Simulation summary

| Compound | System | Functional | Remark | Result |
|---|---|---|---|---|
| Sb in place of Ge or Si at the interface of Si0.75Ge0.25 on Si(001) | 1.69×10¹⁴ per cm² | HSE06 hybrid DFT | the alloy is an ordered stand-in | segregation energy (from the interior of Si) -0.03 eV; segregation energy (from the interior of Si0.75Ge0.25) 0.01 eV; partition energy (inside Si0.75Ge0.25 less inside Si) -0.04 eV |
| sulfur replacing germanium at the interface between NiGe(212) and Ge(001) | 0.78 × 10¹⁴ atoms per square centimeter | r2SCAN meta-GGA | a nearly equal site gives another shift; the contact is strongly strained; the reference site may not be converged; an idealized interface; this method failed its lab check | segregation energy (from the interior of Ge) -1.80 eV; segregation energy (from the interior of NiGe) -0.45 eV |
| substitutional Sn on Ge or Si sites at the Si0.5Ge0.5/Si(110) interface | 0.6 × 10¹⁴ atoms per square centimeter | r2SCAN meta-GGA | the alloy is an ordered stand-in | segregation energy (from the interior of Si) -0.01 eV; segregation energy (from the interior of Si0.5Ge0.5) -0.02 eV; shift of the band offsets (Si0.5Ge0.5 less Si) 0.00 eV |
| substitutional Tl on Ge or Si sites at the Si0.5Ge0.5/Si(111) interface | 1.95 × 10¹⁴ atoms per square centimeter | HSE06 hybrid DFT | the alloy is an ordered stand-in | segregation energy (from the interior of Si) -0.25 eV; segregation energy (from the interior of Si0.5Ge0.5) 0.02 eV; partition energy (inside Si0.5Ge0.5 less inside Si) -0.27 eV |
| antimony replacing germanium at the interface between Y3Ge5(0001) and Ge(111) | 1.2 × 10¹⁴ atoms per square centimeter | HSE06 hybrid DFT | an idealized interface; the same calculation in r2SCAN failed its lab check | segregation energy (from the interior of Ge) -0.92 eV; segregation energy (from the interior of Y3Ge5) 0.04 eV; partition energy (inside Y3Ge5 less inside Ge) -0.96 eV |
| Be in place of Ga at the interface of Pt(001) on GaN(0001) | 1.42×10¹⁴ per cm² | HSE06 hybrid DFT | the reference site may not be converged; a lone dopant may differ; an idealized interface; the same calculation in r2SCAN failed its lab check on Si and Ge | segregation energy (from the interior of GaN) -0.87 eV |
| Ti substituting for Co at the sevenfold-coordinated CoSi2(001)/Si(001) interface | 1.69 × 10¹⁴ atoms per square centimeter | HSE06 hybrid DFT | another sort of site lies lower; the contact is strongly strained; a lone dopant may differ; an idealized interface; the same calculation in r2SCAN failed its lab check | segregation energy (from the interior of CoSi2) -0.70 eV |
| substitutional Mo on the Ti site at the C49-TiSi2(010)/Si0.5Ge0.5(001) interface | 0.81 × 10¹⁴ atoms per square centimeter | r2SCAN meta-GGA | an idealized interface; this method failed its lab check | segregation energy (from the interior of C49-TiSi2) -0.79 eV; shift of the electron barrier (doped less clean) -0.03 eV |